LaZrIn2 (P4/mmm, No. 123); r²SCAN; average La Bader charge 0.96 e; average Zr Bader charge 0.91 e; average In Bader charge -0.94 e
dodecacalcium hepta-aluminate (I-4, No. 82); PBE; heat of formation -3.02 eV atom⁻¹ [measured: Ca12Al14O33 (I-43d): formation enthalpy = -19430 kJ/mol (298 K)]
P-6m2 WC(10-10) on P-62m NaO(10-10); r²SCAN+rVV10 (remark: this method failed a lab check: work of separation); work of separation W_sep 1.13 J/m2
Mg6SeS5 (C2/m, No. 12), substitutional N impurity at the S site, 4g site at (0, 0.33, 0), under growth conditions most favorable to the defect; r²SCAN with HSE06 band edges; defect formation energy at mid-gap 1.01 eV
GaAlGe (F-43m); r²SCAN; mean Ga Bader volume 21.9 Å^3; mean Al Bader volume 10.5 Å^3; mean Ge Bader volume 27.0 Å^3
monolayer MoSSe (Se side down) on ZrSiSe; r²SCAN+rVV10 with HSE06 band edges (remark: this method failed a lab check: a barrier's change between two contacts, against spectra); electron Schottky barrier 1.321 eV; hole Schottky barrier 0.626 eV
Zr4RhN2 (Cmcm, No. 63); r²SCAN; average Zr Bader charge 1.56 e; average Rh Bader charge -2.32 e; average N Bader charge -1.96 e
zircon-type hafnium(IV) silicate, substitutional Ti impurity at the Hf site paired with a Si antisite on the Hf site; r²SCAN; Eb ((Si_Hf–Ti_Hf)^{1+} from Si_Hf^{1+} + Ti_Hf^{0}, positive if bound) 0.27 eV; Eb ((Si_Hf–Ti_Hf)^{0} from Si_Hf^{0} + Ti_Hf^{0}, positive if bound) 0.23 eV; Eb ((Si_Hf–Ti_Hf)^{1-} from Si_Hf^{0} + Ti_Hf^{1-}, positive if bound) 0.42 eV; Eb ((Si_Hf–Ti_Hf)^{2-} from Si_Hf^{1-} + Ti_Hf^{1-}, positive if bound) 0.15 eV; Eb ((Si_Hf–Ti_Hf)^{3-} from Si_Hf^{2-} + Ti_Hf^{1-}, positive if bound) -0.24 eV
P-3m1 Pr2O2S(0001) on Fd-3m Si(111), fit 4; r²SCAN+rVV10; shortest distance across the interface 1.73 Å
C4H8Cl2GeO2 (C2/c, No. 15), conduction electrons; r²SCAN + spin-orbit coupling; Seebeck coefficient α for a doping density of 1e+18/cm³ at 300 K -629 μV K⁻¹; Seebeck coefficient α for a doping density of 1e+19/cm³ at 300 K -431 μV K⁻¹; Seebeck coefficient α for a doping density of 1e+20/cm³ at 300 K -237 μV K⁻¹; Seebeck coefficient α for a doping density of 1e+21/cm³ at 300 K -71 μV K⁻¹
Sr5Sn2P6 (Pbam), at 300 K; r²SCAN+rVV10; median vg (heat carriers, highest-κ direction) 1.6 km/s; median τ of heat-carrying phonons along the κ_max direction 9.0 ps
NbSeCl3 (P2/c, No. 13), H at an interstitial site; HSE06; (0/1+) level relative to the valence band maximum 0.75 eV; donor ionization energy (0/1+) 1.06 eV; acceptor ionization energy (1-/0) 1.58 eV; (1-/0) level's depth below the conduction band minimum 0.23 eV
NiAuZn (I4mm, No. 107); r²SCAN; Ni-site Vzz 0.28 ×10²¹ V/m²; asymmetry parameter η of the Ni EFG tensor 0.00; Ni quadrupolar coupling constant CQ (absolute value) 1.11 MHz; highest pure quadrupole resonance frequency of nickel 0.555 MHz; Zn-site Vzz 0.23 ×10²¹ V/m²; asymmetry parameter η of the Zn EFG tensor 0.00
SrRhSn5 (P4/mmm, No. 123); r²SCAN; heat of formation -0.35 eV atom⁻¹
VNiPt (Imm2, No. 44); r²SCAN; bandgap calculated with spin–orbit coupling (SOC) 0.00 eV
Ag2ZnSnTe4 (I-4, No. 82), (001)-plane biaxial strain: +1.5%; LDA; lowest zone-center optical phonon frequency (negative if imaginary) 32.19 cm-1
PtSeS (P3m1, No. 156); r²SCAN+rVV10; effective mass of electrons 0.29 m₀
rock salt hafnium(III) nitride; r²SCAN; spectral reflectance R(λ) at 450 nm 86 %; spectral reflectance R(λ) at 550 nm 94 %; spectral reflectance R(λ) at 633 nm 96 %; spectral reflectance R(λ) at 650 nm 96 %
Li2MgVO4 (P2/m, No. 10); r²SCAN+U shifted to the HSE06 gap; RI at 589 nm (47° from the c axis) 1.90; refractive index nb at 589 nm 2.02; n (λ = 589 nm, E at 29° to a) 2.20
Ca2NbMoO6 (P2_1/c, No. 14); r²SCAN+U; Ca-site Vzz -2.30 ×10²¹ V/m²; asymmetry parameter η of the Ca EFG tensor 0.25; Ca quadrupolar coupling constant CQ (absolute value) 2.27 MHz; highest pure quadrupole resonance frequency of calcium 0.484 MHz; Nb-site Vzz -1.84 ×10²¹ V/m²; asymmetry parameter η of the Nb EFG tensor 0.67
KHS4 (P-1, No. 2); r²SCAN+rVV10 shifted to the HSE06 gap; static refractive index n(0) 1.99; electronic dielectric constant 3.96; index of refraction at 589 nm 2.11; long-wavelength Δn 0.508; birefringence at a wavelength of 589 nm 0.675; E_onset (direct absorption, α = 1/μm) 2.97 eV
SrVI4 (C2/m); r²SCAN+U+rVV10; in-plane electron effective mass 1.8 m₀; electron effective mass mn* (density of states) 6.2 m₀; NC (300 K) 3.9e+20 cm^-3; energy difference from the first conduction band to the next with the same spin 0.03 eV; spin splitting between the conduction band edges 0.36 eV; hole effective mass 4.4 m₀
Zr5Sn3B (P6_3/mcm, No. 193); r²SCAN; maximum phonon energy 64 meV
Nb4InC2S (P-6m2); r²SCAN; S-site Vzz 3.56 ×10²¹ V/m²; asymmetry parameter η of the S EFG tensor 0.00; S quadrupolar coupling constant CQ (absolute value) 5.97 MHz; highest pure quadrupole resonance frequency of sulfur 2.98 MHz